According to r²SCAN, cubic trilithium bismuthide [Fm3̄m] has a high-frequency relative permittivity of 10.7, an ionic dielectric constant ε_ion of 14.4, a refractive index (RI) of 3.27, an optical birefringence of 0.000, a sub-gap reflectivity R of 0.282 and an α_el of 13.7 Å³ per formula unit.
According to HSE06, MnS₅F [P1] has a high-frequency relative permittivity of 12.6, a refractive index (RI) of 3.55, an optical birefringence of 3.284, a sub-gap reflectivity R of 0.314 and an α_el of 27.3 Å³ per formula unit.
According to r²SCAN and HSE06, NaGd(SO₄)₂·H₂O [P3₂21] (remark: has imaginary modes) has a high-frequency relative permittivity of 2.50, a refractive index (RI) of 1.58, an optical birefringence of 0.050, a sub-gap reflectivity R of 0.051, an α_el of 13.9 Å³ per formula unit and a largest ω_LO among the polar modes of 3801 cm⁻¹.
When MgS (Fm-3m) is measured, the electronic permittivity is 5.11 (rock-salt) and the refractive index is 2.271 (B1, at 589 nm). At the r²SCAN level, rock-salt magnesium sulphide [Fm3̄m] shows a high-frequency relative permittivity of 4.90, an ionic dielectric constant ε_ion of 9.62, a refractive index (RI) of 2.21, an optical birefringence of 0.000, a sub-gap reflectivity R of 0.143 and an α_el of 4.75 Å³ per formula unit.
According to r²SCAN+U and HSE06, FeHC5O4 [C2/m] has a high-frequency relative permittivity of 3.52, an ionic dielectric constant ε_ion of 2.97, a refractive index (RI) of 1.88, an optical birefringence of 0.434, a sub-gap reflectivity R of 0.093 and an α_el of 12.4 Å³ per formula unit.
According to HSE06, spinel MgRh2O4 [Fd-3m] has a high-frequency relative permittivity of 5.08, a refractive index (RI) of 2.25, an optical birefringence of 0.000, a sub-gap reflectivity R of 0.148 and an α_el of 10.7 Å³ per formula unit.
At the HSE06 level, ZnMn₂GeO₆ [R3] shows a high-frequency relative permittivity of 5.74, a refractive index (RI) of 2.39, an optical birefringence of 0.129, a sub-gap reflectivity R of 0.169 and an α_el of 14.8 Å³ per formula unit.
At the HSE06 level, HgCdS₂ [R3m] shows a high-frequency relative permittivity of 6.45, a refractive index (RI) of 2.54, an optical birefringence of 0.040, a sub-gap reflectivity R of 0.189 and an α_el of 15.6 Å³ per formula unit.